r²SCAN + spin-orbit coupling run on tetragonal Sr2YbSbBr3 (No. 123) finished: valence spin splitting = 0.00 meV, valence spin splitting coefficient α = 0.00 eV Å, conduction spin splitting = 0.00 meV, conduction spin splitting coefficient α = 0.00 eV Å
DFT-r2SCAN run on scheelite-type PbWO4 finished: formation energy = -2.1 eV/atom; vs experimental value: formation enthalpy -1122 kJ/mol (298 K)
DFT-r2SCAN run on tetragonal Zr4MnPd (No. 124) finished: formation energy = -0.2 eV/atom
r²SCAN+U run on RbNp2F11 (Ibam) finished: volume = 21 Å³/atom
HSE06 + spin-orbit coupling run on GaAs0.125P0.625Sb0.25/GaAs on GaAs(110) finished: electron barrier from the first layer into the second = -0.336 eV, hole barrier from the first layer into the second = 0.0920 eV, computed first layer's gap = 1.55 eV, computed second layer's gap = 1.30 eV
r²SCAN+rVV10 run on Fddd Ag2SO4(111)/I4_1/amd HfSiO4(110) finished: work of separation = 0.91 J/m², shortest distance across = 2.15 Å, interface dipole = -1.51 eV
PET-MAD-S 1.6 (machine-learned potential) run on Li2Sc2Se3Te (C2) finished: bulk modulus = 29 GPa
DFT-r2SCAN run on orthorhombic SrAgZn3 (No. 63) finished: colour CIELAB (L*) = 89, colour CIELAB (a*) = 0.00, colour CIELAB (b*) = 2, colour CIELAB (C*) = 2
DFT (LDA) run on orthorhombic NbWIrCu (No. 25) (remark: doubtful: it includes the strain energy of another functional's geometry) finished: formation energy = -0.1 eV/atom
DFT-r2SCAN run on tetragonal CaHfO3 (No. 99) finished: bulk modulus = 142 GPa
rVV10 run on orthorhombic BiAs3S6 (No. 26) finished: hole mass (harmonic mean over directions) = 1.132 m_e, highest zone-centre vibration of the computed cell = 346.4 cm⁻¹
MACE-MPA-0 (machine-learned potential) run on trigonal LaIrCoO6 (No. 149) finished: lowest optical phonon at the zone centre (negative if imaginary) = 83.58 cm⁻¹
DFT-r2SCAN run on Hf2AlSn (P21/m) finished: mean Bader charge (Hf) = 1.15 e, mean Bader charge (Al) = -0.45 e, mean Bader charge (Sn) = -1.85 e
DFT-r2SCAN run on V6RhAl (Pm-3) finished: shear modulus = 91.7 GPa, Young's modulus = 239 GPa, Poisson ratio = 0.30, density = 6.72 g/cm³, hydrostatic bulk modulus = 204 GPa, universal anisotropy index = 0.17
DFT-HSE06 run on hexagonal La3MnAlS7 (No. 173) finished: computed band gap = 3.0 eV
r²SCAN+U run on ScWO4 (Cmmm) finished: highest mode slope = 5.0 cm-1/GPa, highest mode Gruneisen parameter = 1.27, least Gruneisen parameter of modes from 50 cm-1 = -5.7, bulk modulus = 214 GPa
DFT-HSE06 run on pyrochlore Sn2Ta2O7 finished: computed least direct gap = 2.45 eV
r²SCAN+SOC run on tetragonal PdPt5Cu2 (No. 139) finished: formation energy = -0.1 eV/atom
PET-OMat-S (machine-learned potential) run on monoclinic ScAl3BN5 (No. 8) finished: formation energy = -1.2 eV/atom
DFT-r2SCAN run on MgYPd, film with its surfaces parallel to the (001) planes, thickness t ≈ 13 Å (ordered-cell indices), La substitution at the outermost Y sites finished: density of states within about 0.2 eV of the Fermi level = 0.714 states/eV per atom
DFT-r2SCAN run on tetragonal Ti2ZnSb3 (No. 115) finished: elastic constant (C11) = 167 GPa, elastic constant (C12) = 64.4 GPa, elastic constant (C13) = 51.2 GPa, elastic constant (C33) = 174 GPa, elastic constant (C44) = 51.3 GPa, elastic constant (C66) = 89.3 GPa
DFT-r2SCAN run on tetragonal ScTaPt6 (No. 123) finished: net magnetic moment = 0.0 μB/atom
DFT-r2SCAN run on YZrAu6 (Pmm2) finished: nearest neighbours (Au–Au) = 2.87 Å, nearest neighbours (Zr–Au) = 2.90 Å, nearest neighbours (Y–Au) = 2.97 Å
DFT-r2SCAN run on monoclinic Ga(SO4)F (No. 15), at 600 kelvin finished: lattice thermal conductivity = 2.3 W/(m K), isotopically pure lattice thermal conductivity = 2.3 W/(m K), lattice thermal conductivity in 100 nm grains = 2.1 W/(m K), lattice thermal diffusivity = 0.73 mm²/s, isochoric heat capacity = 3.19 MJ/(m³ K), heat capacity weighted anharmonic linewidth percent of frequency = 5.7
r²SCAN shifted to the HSE06 gap run on cubic Rb2SiF6 (No. 225) finished: onset of direct absorption at 10 per μm = 10.68 eV, direct absorption at 589 nm = 0.00 per μm, efficiency of an ideal solar cell 0.5 μm thick by direct absorption = 0.0 %
r²SCAN + spin-orbit coupling run on cubic MgCoIrAl (No. 216) finished: magnetic anisotropy constant = 0.82 MJ/m³, magnetic anisotropy energy = 0.28 meV per magnetic atom
DFT-r2SCAN run on rhombohedral ordered In0.5Al0.5P0.5As0.5 (No. 160), 3 GPa finished: change in volume = -3.763 %
HSE06 + spin-orbit coupling run on K3Na(SO4)2 (P-3m1), electrons finished: Seebeck coefficient at 900 K (doping 1e+18 per cm³) = -550 μV/K, Seebeck coefficient at 900 K (doping 1e+19 per cm³) = -353 μV/K, Seebeck coefficient at 900 K (doping 1e+20 per cm³) = -168 μV/K
DFT-r2SCAN run on monoclinic K4AuCuAsP (No. 8) finished: hole mass (harmonic mean over directions) = 1.732 m_e, shear modulus (Hill average) = 12.65 GPa, Young's modulus (Hill average) = 32.49 GPa, energy of mixing from K4AuCuAs2 and K4AuCuP2 in the C2/m structure = 0.307 meV/atom, Poisson's ratio (Hill average) = 0.284, longitudinal speed of sound in a polycrystal = 3.269 km/s
r²SCAN+rVV10 run on rhombohedral InGaSe3 (No. 160) finished: barrier to sliding = 2.12 meV/Å²
r²SCAN+rVV10 run on cubic AgAl5O8 (No. 216) finished: net magnetic moment = 0.0 μB/atom
DFT-PBEsol run on tetragonal ordered Hf0.5Zr0.5In0.5Ga0.5 (No. 99) finished: lowest optical phonon at the zone centre (negative if imaginary) = 88.92 cm⁻¹, resistivity from phonons at 300 K (in the basal plane) = 16.14 μΩ cm, resistivity from phonons at 300 K (along c) = 58.91 μΩ cm, electron-phonon coupling constant λ = 0.431, electrons' mean free path at 300 K = 6.494 nm